Simulation summary

Crystal  Space group  Method  Result
Ba2CsO8TlV2  P3, No. 143  r2SCAN  volume of the conventional unit cell 271.9 Å³; number of atoms in the cell 14
CaPPt3  I4mm, No. 107  r2SCAN  cell volume V (Z = 2) 174.1 Å³
MoSn4Zn  I4/mcm, No. 140  r2SCAN  volume of the unit cell 531.4 Å³; number of atoms in the cell 24
CrMoAs2  Pmc21  PBEsol  volume of the conventional unit cell 117.8 Å³; number of formula units Z 2